First-principles data

With HSE06, we obtain for the (H_{i}–H_{i}) defect complex in bixbyite indium oxide in Ia-3 a M_tot (q = +2) of 0 μ_B.